γ′-Ni3Al (space group Pm-3m)
functional: r2SCAN meta-GGA
volume of the unit cell: 43.84 Å³
number of formula units Z: 1

NaCdPO4 (space group I-4)
functional: DFT (PBEsol)
unit cell volume (14 atoms): 216.3 Å³

Rh2Ir (space group Pnma)
functional: HSE06 hybrid DFT
cell volume: 163.7 Å³
number of atoms in the cell: 12
volume per atom: 13.64 Å³

YTaN2O (space group Pmc21)
functional: HSE06 hybrid DFT
cell volume: 129.6 Å³
number of atoms in the cell: 10

HfPt2Se5Te (space group P3m1)
functional: rVV10
volume of the conventional unit cell (9 atoms): 216.6 Å³

HfVO4 (space group I-4m2)
functional: PET-OMat-S (machine-learned potential)
unit-cell volume: 153.8 Å³
number of atoms in the cell: 12
volume per atom: 12.81 Å³

Na5InSe2S2 (space group P21)
functional: DFT (PBEsol)
unit-cell volume (20 atoms): 489.5 Å³

Ag2AsOF5 (space group Imm2)
functional: r2SCAN meta-GGA
unit cell volume (Z = 2): 306.2 Å³

zircon-type DyVO4
functional: DFT (PBE)
volume of the unit cell: 326.4 Å³
number of formula units Z: 4

UFeSn (space group P-62m)
functional: r2SCAN meta-GGA
remark: doubtful
unit cell volume: 181.5 Å³
number of atoms in the cell: 9
volume per atom: 20.17 Å³

KVF3 (space group R-3m)
functional: r2SCAN+U
cell volume V (hexagonal axes): 1092 Å³
number of formula units Z: 15

Ti2Rh (space group I4/mmm)
functional: r2SCAN meta-GGA
cell volume V: 91.21 Å³
number of atoms in the cell: 6

ordered PtS0.5Se0.75Te0.75 (space group Cm)
functional: rVV10
unit-cell volume: 547.7 Å³
number of atoms in the cell: 24

ScFeGa5 (space group P4/mmm)
functional: PET-OMat-S (machine-learned potential)
unit cell volume (7 atoms): 114.7 Å³

Cs2CdPbCl6 (space group Fm-3m)
functional: PET-OMAD-S (machine-learned potential)
unit-cell volume: 1263 Å³
number of formula units Z: 4

LiWO3 (space group R3c)
functional: r2SCAN meta-GGA
unit cell volume (hexagonal axes): 311.4 Å³
number of formula units Z: 6
volume per atom: 10.38 Å³

TaV2Ga2 (space group C2/m)
functional: r2SCAN meta-GGA
unit cell volume: 148.1 Å³
number of atoms in the cell: 10

Li3As (space group Fm-3m)
functional: TM
unit cell volume (Z = 4): 220.4 Å³
volume per atom: 13.77 Å³

GaAlS3 (space group R-3m)
functional: HSE06+D3
unit cell volume (hexagonal axes, Z = 6): 573.9 Å³

SnPd2Te4Se2 (space group P3m1)
functional: PBE+D3(BJ)
conventional cell volume (9 atoms): 216.7 Å³

LiMnPt2Sn2 (space group P-4m2)
functional: r2SCAN+rVV10
unit cell volume (6 atoms): 117.3 Å³
volume per atom: 19.56 Å³

YPd2Zn4 (space group P42/mnm)
functional: r2SCAN meta-GGA
unit cell volume (Z = 2): 232.1 Å³

V4O5 (space group I4/m)
functional: PET-OMat-S (machine-learned potential)
volume of the unit cell: 199.2 Å³
number of atoms in the cell: 18
volume per atom: 11.07 Å³

TiNiSi4 (space group F222)
functional: SevenNet-l3i5 (machine-learned potential)
remark: doubtful: it relaxed to a cell whose proportions differ from the given one's by over 8%
volume of the conventional unit cell: 317.1 Å³
number of formula units Z: 4